Crystal & Space group & Method & E$_{hull}$ [meV/atom] & E$_{coh}$ per atom [eV atom⁻¹] & D(E$_{F}$) [per eV per atom] & Band value of the electronic specific heat coefficient [mJ/(mol K²)] & ρ$_{calc}$ [g/cm³] \\
\hline
La$_{2}$Cu$_{3}$ & Cmcm & r²SCAN & 9 & 4.08 & 0.72 & 8.50 & 6.93 \\